DFT results

Q: What does r2SCAN meta-GGA give for YWN3 (Ama2, no. 40)?
A: The elastic stiffness C11 is 326 GPa, the elastic stiffness C12 is 113 GPa, the elastic stiffness C13 is 87.2 GPa, the elastic stiffness C22 is 203 GPa, the elastic stiffness C23 is 72.3 GPa and the elastic stiffness C33 is 183 GPa.

Task: estimate the r2SCAN meta-GGA result for TiPdZn (I4mm, no. 107).
Answer: atomic volume 15 Å³ per atom

Task: estimate the rVV10 result for C2ClNO (P-1) (remark: without LO-TO splitting).
Answer: highest optical phonon frequency at Γ 2221 1/cm

Task: estimate the r2SCAN+rVV10 result for SrAgSb2 (P4/nmm, no. 129).
Answer: mean Bader charge on strontium atoms 1.38 e, mean Bader charge on silver atoms -0.19 e and mean Bader charge on antimony atoms -0.60 e

Task: estimate the DFT (PBEsol) result for LuTaO4 (P2/c, no. 13) (+1.6% uniaxial strain along [010]) (remark: without LO-TO splitting).
Answer: highest optical phonon frequency at Γ 805 1/cm

Q: What does HSE06 + spin-orbit coupling give for electron carriers in ZrGe2O6 (C2/c, no. 15)?
A: The maximum S²σ/τ at 300 K for abs(S) ≥ 100 μV/K is 6.4 ×10¹⁰ W/(m K² s).

Q: What does r2SCAN+rVV10 give for ordered W0.75Mo0.25Te0.5Se1.5 (P-6m2, no. 187) (at 600 K)?
A: The phononic part of the thermal conductivity for heat flow along the crystallographic a axis is 22 W/(m K), the lattice thermal conductivity along the b axis is 22 W/(m K) and the c-axis lattice thermal conductivity is 0.86 W/(m K).

Task: estimate the DFT (PBEsol) result for a (010) slab of Fe2GeO5 (Cmcm, no. 63) (9.8 Å film).
Answer: D(E) averaged from about 0.2 eV below to about 0.2 eV above E_F 0.520 states/eV per atom, spin polarization P close to the Fermi level -34.10 % and largest on-site spin moment 3.425 μB